DFT results

* CaLa2Sn9 (P4/mmm, tetragonal): DFT (r2SCAN) N(EF) with SOC 0.58 per eV per atom
* TaIrZn (P-62m): DFT (r2SCAN) N(EF) with SOC 0.65 per eV per atom, binding energy per atom relative to free atoms (SOC included) 5.60 eV per atom
* Cu6TiTaS8 (P-4m2, tetragonal): DFT (r2SCAN) N(EF) with SOC 0.64 per eV per atom, binding energy per atom relative to free atoms (SOC included) 4.42 eV per atom
* La4BiTe2S (P2/m): r2SCAN+rVV10 N(EF) with SOC 0.50 per eV per atom
* CuTaVS4 (Imma): DFT (r2SCAN) N(EF) with SOC 0.33 per eV per atom, binding energy per atom relative to free atoms (SOC included) 5.02 eV per atom
* LaAu2Si (Cmcm, orthorhombic): DFT (r2SCAN) N(EF) with SOC 0.48 per eV per atom
* LaPtCuIn2 (P4/nmm, tetragonal): DFT (r2SCAN) N(EF) with SOC 0.69 per eV per atom
* CaScHfIr2 (I-4m2, tetragonal): DFT (r2SCAN) N(EF) with SOC 0.49 per eV per atom, binding energy per atom relative to free atoms (SOC included) 5.78 eV per atom
* Hf3FeB7 (Cmcm, orthorhombic): DFT (r2SCAN) N(EF) with SOC 0.27 per eV per atom, binding energy per atom relative to free atoms (SOC included) 6.84 eV per atom
* K3Ce2PaS6 (C2/m): r2SCAN+rVV10 N(EF) with SOC 0.76 per eV per atom
* NpTe3 (Cmcm, orthorhombic): r2SCAN+rVV10 N(EF) with SOC 0.36 per eV per atom
* NaAuGe (Imm2, orthorhombic): DFT (r2SCAN) N(EF) with SOC 0.27 per eV per atom
* La2Co2SnGeC (Cm, monoclinic): DFT (r2SCAN) N(EF) with SOC 0.56 per eV per atom
* TaNi4Al3 (R-3m): DFT (r2SCAN) N(EF) with SOC 0.50 per eV per atom, binding energy per atom relative to free atoms (SOC included) 5.11 eV per atom
* Gd3Os (Pnma, orthorhombic): DFT (r2SCAN) N(EF) with SOC 0.69 per eV per atom
* Ni2Pt8Zn (C2/m): DFT (r2SCAN) N(EF) with SOC 0.86 per eV per atom, binding energy per atom relative to free atoms (SOC included) 4.87 eV per atom
* BaTeSe2 (C222, orthorhombic): r2SCAN+rVV10 N(EF) with SOC 0.18 per eV per atom
* LaY2Ir9 (R-3m, rhombohedral): DFT (r2SCAN) N(EF) with SOC 0.91 per eV per atom, binding energy per atom relative to free atoms (SOC included) 6.44 eV per atom
* Y3Mg2AgAu3 (Amm2, orthorhombic): DFT (r2SCAN) N(EF) with SOC 0.72 per eV per atom
* Mg4MnPt5 (P4/mmm, tetragonal): DFT (r2SCAN) N(EF) with SOC 0.23 per eV per atom, binding energy per atom relative to free atoms (SOC included) 4.42 eV per atom
* Ti3TaIr12 (P4/mmm, tetragonal): DFT (r2SCAN) N(EF) with SOC 0.56 per eV per atom, binding energy per atom relative to free atoms (SOC included) 6.91 eV per atom
* DyHg3 (P63/mmc): DFT (r2SCAN) N(EF) with SOC 0.49 per eV per atom
* Rh4Sn3Te (Pm, monoclinic): DFT (r2SCAN) N(EF) with SOC 0.22 per eV per atom
* Ta4GeC2P (P-6m2, hexagonal): DFT (r2SCAN) N(EF) with SOC 0.25 per eV per atom
* Mn3IBr7 (Cm, monoclinic): r2SCAN+U+rVV10 N(EF) with SOC 0.54 per eV per atom
* CrPd3Au2 (Cmmm, orthorhombic): DFT (r2SCAN) N(EF) with SOC 0.77 per eV per atom
* Sr6PtAg2N (P21/c, monoclinic): DFT (r2SCAN) N(EF) with SOC 0.64 per eV per atom
* Zr4RhIr2 (R-3m): DFT (r2SCAN) N(EF) with SOC 0.73 per eV per atom, binding energy per atom relative to free atoms (SOC included) 6.57 eV per atom
* Hf5Te4 (I4/m, tetragonal): DFT (r2SCAN) N(EF) with SOC 0.59 per eV per atom
* Hf6NiAl2 (P-62m, hexagonal): DFT (r2SCAN) N(EF) with SOC 0.79 per eV per atom, binding energy per atom relative to free atoms (SOC included) 5.69 eV per atom
* SrHg2 (P6/mmm, hexagonal): DFT (r2SCAN) N(EF) with SOC 0.54 per eV per atom
* HfTiGe4 (Amm2, orthorhombic): DFT (r2SCAN) N(EF) with SOC 0.27 per eV per atom